{"formula": "Zr₂PdAl₃", "sg": "P6₃/mmc", "xc": "r²SCAN", "total magnetic moment [μB per formula unit]": 1.64}
{"formula": "DyAuIn", "sg": "P6̄2m", "xc": "r²SCAN", "remark": "4f moments left out", "total magnetic moment [μB/formula unit]": 0.00}
{"formula": "CsLuW₂O₈", "sg": "P3̄m1", "xc": "r²SCAN", "total magnetic moment [μB per formula unit]": 0.00}
{"formula": "YCuSn", "sg": "P63/mmc", "xc": "r²SCAN", "total magnetic moment [μB per formula unit]": 0.00}
{"formula": "VMn₂Sn", "sg": "Ama2", "xc": "GGA-PBE", "remark": "doubtful; another spin order may be lower", "total magnetic moment per formula unit [μ_B]": 2.91}
{"formula": "FePd₂Pt", "sg": "P4/mmm", "xc": "HSE", "total spin moment per formula unit [μB]": 4.86}
{"formula": "LiAlMo₂O₈", "sg": "C2", "xc": "r²SCAN", "total magnetic moment per formula unit [μB]": 0.00}
{"formula": "AuHg₂", "sg": "P6₃/mmc", "xc": "r²SCAN+rVV10", "net moment per formula unit [μB]": 0.00}